DFT results

tetragonal copper(I) tetrathiomolybdate (Cu₂MoS₄) (P-42m, No. 111), Nb_Mo, under the most favorable growth conditions for the defect by r2SCAN+rVV10 with HSE06 band edges → E_form at the VBM (q = 0) 0.57 eV, E_form at the VBM (q = -1) 1.33 eV